Compound & Space group & Theory & Result \\
\hline
monoclinic PtS$_6$SnV & Cm & rev-vdW-DF2 & unit-cell volume (Z = 2) 359.5 Å³ \\
triclinic Ag$_2$BaHfSSe$_3$ & P1 & PET-OMat-S+D3(BJ) (machine-learned potential) & unit cell volume (Z = 1) 213.8 Å³; volume per atom 26.73 Å³ \\
tetragonal ordered Mg$_{0.5}$Cd$_{1.5}$TaPd$_9$ & I4mm & r²SCAN & volume of the conventional unit cell 747.5 Å³; number of atoms in the cell 48; volume per atom 15.57 Å³ \\
cubic perovskite CsHgF3 & Pm-3m & GGA-PBE & unit cell volume (Z = 1) 102.0 Å³ \\